Computed values

Y4BiSeS2 (P2/m); r2SCAN; DOS at EF with SOC 0.35 per eV per atom
Sc3Zr3MnSb2 (P-62m); r2SCAN; DOS at EF with SOC 0.58 per eV per atom
Y12Ni5Sn (Immm); r2SCAN; DOS at EF with SOC 0.89 per eV per atom
CaAu5In (I-4m2); r2SCAN; DOS at EF with SOC 0.31 per eV per atom
Y3Ir2AuZn3 (P-62m); r2SCAN; DOS at EF with SOC 0.52 per eV per atom
Ca2Au3InGe4 (P-4m2); r2SCAN; DOS at EF with SOC 0.23 per eV per atom
Mg3Pt2Zn4 (P-3m1); r2SCAN; DOS at EF with SOC 0.25 per eV per atom; SOC-corrected cohesive energy 2.80 eV/atom
U3Fe4Ge4 (Immm); r2SCAN; DOS at EF with SOC 0.93 per eV per atom
Sc4BiAsSe2 (P2/m); r2SCAN; DOS at EF with SOC 0.48 per eV per atom
NbW2Mo3 (Imma); r2SCAN; DOS at EF with SOC 0.43 per eV per atom
NiThI (C2/m); r²SCAN+rVV10; DOS at EF with SOC 0.43 per eV per atom
TiTa3Al2C2 (P3m1); r2SCAN; DOS at EF with SOC 0.32 per eV per atom; SOC-corrected cohesive energy 6.87 eV/atom